First-principles data

1. ordered OsSi<sub>0.75</sub>Ge<sub>0.25</sub> (space group No. 146): SevenNet-0 (machine-learned potential) volume of the unit cell (hexagonal axes) 336.3 Å³, number of atoms in the cell 24
2. Ag<sub>2</sub>SrSiSe<sub>4</sub> (space group No. 121): HSE06 volume of the conventional unit cell 405.6 Å³, number of atoms in the cell 16